Calculations on interstitial Zn in BaZn2(PO4)2 in P21/c with HSE (remark: further charges may be stable) yield a transition level above valence band (+2/0) of 3.49 eV and a transition level below conduction band (+2/0) of 2.62 eV. Calculations on negative charge carriers (e⁻) in ε-indium monoselenide with HSE06 + spin-orbit coupling yield a highest power factor over relaxation time (300 K) of 1.4 ×10¹⁰ W/(m K² s) and a highest power factor over relaxation time (600 K) of 3.8 ×10¹⁰ W/(m K² s).